1. orthorhombic V4AlSn [Cmmm, no. 65]: DFT-r2SCAN sizes of spin moments (with spin-orbit coupling, V) 1.35 μB
2. trigonal KSrNpBr6 [P-31c, no. 163]: r²SCAN+rVV10 sizes of spin moments (with spin-orbit coupling, Np) 3.63 μB
3. monoclinic Ni8Pt2Sn [C2/m, no. 12]: DFT-r2SCAN sizes of spin moments (with spin-orbit coupling, Pt) 0.29 μB, net spin moment (with spin-orbit coupling) 4.94 μB per formula unit
4. BaAg2PuCl8 [P-1]: r²SCAN+rVV10 sizes of spin moments (with spin-orbit coupling, Pu) 3.72 μB, net spin moment (with spin-orbit coupling) 3.85 μB per formula unit
5. monoclinic Ni2VTe3 [P2_1/m, no. 11]: r²SCAN+rVV10 sizes of spin moments (with spin-orbit coupling, V) 1.23 μB
6. orthorhombic BaPuTi2O6 [Pmmm, no. 47]: r²SCAN+U sizes of spin moments (with spin-orbit coupling, Pu) 4.51 μB, sizes of spin moments (with spin-orbit coupling, Ti) 0.35 μB, net spin moment (with spin-orbit coupling) 5.85 μB per formula unit
7. monoclinic CuAt2O6 [P2_1, no. 4]: r²SCAN+U sizes of spin moments (with spin-orbit coupling, Cu) 0.71 μB
8. monoclinic KIrV2O8 [C2/m, no. 12]: DFT-r2SCAN sizes of spin moments (with spin-orbit coupling, Ir) 0.68 μB, net spin moment (with spin-orbit coupling) 1.71 μB per formula unit
9. Mn3Sn2Se2 [R-3m]: DFT-r2SCAN sizes of spin moments (with spin-orbit coupling, Mn) 3.60 μB, net spin moment (with spin-orbit coupling) 3.40 μB per formula unit
10. rhombohedral TlAmSe2 [R-3m, no. 166]: r²SCAN+rVV10 sizes of spin moments (with spin-orbit coupling, Am) 5.81 μB
11. cubic Ra2GdUO6 [Fm-3m, no. 225]: r²SCAN+U sizes of spin moments (with spin-orbit coupling, Gd) 6.81 μB, sizes of spin moments (with spin-orbit coupling, U) 0.84 μB
12. Co3Ni3Ir [P63/m]: DFT-r2SCAN sizes of spin moments (with spin-orbit coupling, Co) 2.04 μB, sizes of spin moments (with spin-orbit coupling, Ni) 0.84 μB, sizes of spin moments (with spin-orbit coupling, Ir) 0.73 μB, net spin moment (with spin-orbit coupling) 8.76 μB per formula unit